r²SCAN+rVV10 predicts that non-crystalline Ge19Si11As29Se41 (at.%) (remark: a learned potential made the glass; this method failed its lab check; its conductivities tend to be low) has an AF thermal conductivity at 600 K of 0.167 W/(m K).